DFT results

r2SCAN+U run on Mn2P4O13 in C2221 finished: largest spin moment within a sphere = 3.31 μB, best other order less best altermagnet = -0.8 meV per magnetic atom
DFT (r2SCAN) run on Sc4SiAsTe2 in P2/m finished: mean interband ε2 from 800 to 2500 nm = 5.7
DFT (r2SCAN) run on V6Ca10O25 in P-6 finished: energy above hull = 0.0 meV/atom, cohesive energy = 6.02 eV/atom, density = 3.13 g/cm³
r2SCAN+rVV10 shifted to the HSE06 gap run on Ca2Rb3Br2Cl5 in I4/mmm finished: refractive index at long wavelengths = 1.64, electronic permittivity = 2.68, refractive index at 589 nm = 1.66, birefringence at long wavelengths = 0.010, birefringence at 589 nm = 0.011, Abbe number = 42
DFT (r2SCAN) run on PtNi4La in Cmmm finished: net magnetic moment = 0.29 μB/atom
DFT (r2SCAN) run on Ba2YO3Cl in P4/nmm finished: theoretical least direct gap = 3.90 eV
r2SCAN with HSE06 band edges run on 4H-SiC in P63mc, Mo_{i} finished: relaxation energy (hole capture at charge 0) = 0.38 eV, mean phonon energy (hole capture at charge 0) = 79 meV, lower bound on the Huang Rhys factor (hole capture at charge 0) = 4.9, classical barrier to nonradiative capture (hole capture at charge 0) = 1.68 eV, emission peak if radiative (hole capture at charge 0) = 1.61 eV, emission width at 300 K (hole capture at charge 0) = 0.43 eV
hybrid DFT (HSE06) run on AgHoS2 in P43212 (remark: 4f levels left out) finished: theoretical band gap = 2.62 eV
r2SCAN+rVV10 run on BiEuLi in Pnma finished: bulk modulus = 35 GPa
DD-RSH-CAM run on SbAs3Se6 in Pmc21 finished: theoretical band gap = 0.86 eV
DFT (r2SCAN) run on MnPtZn in Imm2 finished: mean Bader charge (Mn) = 0.82 e, mean Bader charge (Pt) = -1.10 e, mean Bader charge (Zn) = 0.28 e
rVV10 run on NbBSe in R-3m, [1-100] axis strained by +1.5%, remaining dimensions unchanged finished: lowest optical phonon at the zone centre (negative if imaginary) = 96.00 cm⁻¹
rVV10 run on HfMgN2 in R-3m, under uniaxial strain of -1.5% in the [0001] direction finished: energy relative to the unstrained cell = 2.993 meV/atom, uniaxial stress, positive in tension = -5.138 GPa
r2SCAN+U shifted to the HSE06 gap run on Li2CuNiO4 in C2/c finished: theoretical onset above band gap = 0.46 eV, onset of direct absorption at 10 per μm = 2.62 eV, direct absorption at 589 nm = 0.00 per μm, efficiency of an ideal solar cell 0.5 μm thick by direct absorption = 10.9 %
r2SCAN+rVV10 run on RuAl15Bi8As8 in C2 finished: density = 5.40 g/cm³, energy above competing phases = 200 meV/atom, cohesive energy = 3.54 eV/atom
r2SCAN+rVV10 run on PbSe2 in P-3m1 finished: net magnetic moment = 0.00 μB/atom